Computed values

hybrid DFT (HSE06) run on Ba3O(CO4) (space group No. 140) finished: calculated least direct gap = 5.26 eV, calculated band gap with spin-orbit coupling = 5.20 eV
r2SCAN-L run on ordered HfZrMo0.75W0.25Ir (space group No. 215) finished: density of states within about 0.4 eV of the Fermi level = 0.821 states/eV per atom, energy of mixing from HfZrMoIr and HfZrWIr in the F-43m structure = 0.273 meV/atom
r2SCAN+U run on zincochromite (zinc chromite), at 600 kelvin finished: frequency below which heat is carried in 100 nm grains (50%) = 110 cm-1, frequency below which heat is carried in 100 nm grains (90%) = 276 cm-1
r2SCAN+U and HSE06 run on KCeF4 (space group Pnma) finished: strongest infrared line = 174 cm-1, strongest infrared line's intensity = 481 km/mol, total infrared intensity = 1519 km/mol, highest polar longitudinal frequency = 425 cm-1
DFT (r2SCAN) run on VIr2Pd (space group Ama2), 193Ir Mössbauer spectrum finished: mean isomer shift against Ir metal = 0.72 mm/s
r2SCAN with HSE06 band edges run on chalcopyrite silver aluminum disulfide, substitutional F on the S site, growth conditions most conducive to defect formation finished: formation energy with Fermi level in mid gap = 1.54 eV
DFT (r2SCAN) run on Pd5SnSi (space group No. 123) finished: phonon-limited resistivity at 300 K = 13.0 μΩ cm
r2SCAN with HSE06 band edges run on Ag2GeS3 (space group No. 36), substitutional Cl on the S site, Wyck. 8b, frac. coords. 0.16 0.2 0.39 (remark: further charges may be stable) finished: transition level above valence band (+1/-1) = 1.26 eV, transition level below conduction band (+1/-1) = 0.37 eV
DFT (r2SCAN) run on TaNb3Mo (space group P-1) finished: formation energy = -0.07 eV/atom
DFT (r2SCAN) run on NaCd2AlO4 (space group I-42m) finished: hole mass (in the ab plane) = 2.1 m_e, hole mass (along c) = 1.5 m_e
r2SCAN+rVV10 run on Pt2TeS6 (space group P-31m) finished: calculated layer band gap = 0.78 eV, calculated layer least direct gap = 0.84 eV, calculated layer band gap with spin-orbit coupling = 0.74 eV
r2SCAN+U run on Al2V4O9 (space group C2/c) (remark: has imaginary modes) finished: most imaginary phonon frequency = -184 cm-1, highest phonon frequency = 742 cm-1, highest longitudinal phonon frequency at gamma = 734 cm-1